Crystal & Symmetry & Theory & Elastic constant C$_{12}$ [GPa] & Elastic constant C$_{13}$ [GPa] & Elastic constant C$_{33}$ [GPa] & Elastic constant C$_{44}$ [GPa] & Largest local magnetic moment (spin contribution) [μ_B] & ν$_H$ \\
\hline
tetragonal Pd$_2$CoIn & P4/mmm & r²SCAN & 117.0 & 125.7 & 203.2 & 78.49 & 1.998 & 0.327 \\
NbAu2Co & P4/mmm & GGA-PBEsol & 206.5 & 171.4 & 222.8 & 62.64 & 1.157 & 0.406 \\